Formula  Symmetry  Theory  Result
Zn2SiS4  I-4  r2SCANh  unit-cell volume (Z = 2) 280.6 Å³
Al4AsBi3  Pmm2  SevenNet-l3i5 (machine-learned potential)  cell volume 249.6 Å³; number of atoms in the cell 8
beta-MoSi2  P6222  PBEsol  cell volume V (Z = 3) 119.2 Å³
Sr2TbPaS6  P21/c  r2SCAN+rVV10  unit-cell volume (20 atoms) 518.6 Å³
LiNiTiO4  C2/c  PBE+U  volume of the unit cell (28 atoms) 289.5 Å³
CaScTaNbO3N3  R3  HSE06  unit cell volume (hexagonal axes) 362.4 Å³; number of atoms in the cell 30
ScInGa2O6  R3  MACE-MPA-0 (machine-learned potential)  volume of the unit cell (hexagonal axes) 336.2 Å³; number of formula units Z 3
BiSbSi2Se6  R3  optB88-vdW  unit cell volume (hexagonal axes, 30 atoms) 822.6 Å³
NaAuO2 (sodium aurate)  Cmcm  PET-OMat-S (machine-learned potential)  volume of the unit cell 256.6 Å³; number of formula units Z 4
Sc4In2O  I4/mmm  r2SCAN  volume of the conventional unit cell (Z = 2) 286.4 Å³
In2Ga2Sn3  P-1  HSE06  volume of the unit cell (7 atoms) 179.2 Å³
cubic strontium stannate  -  rSCAN  unit-cell volume 66.96 Å³; number of formula units Z 1; volume per atom 13.39 Å³